Simulation summary

formula  symmetry  functional  effective mass of electrons [m0]
ZrNF  R3̄m, no. 166  r2SCAN meta-GGA  0.89
BaSrCdAsP  Cmc21  r2SCAN+rVV10  0.24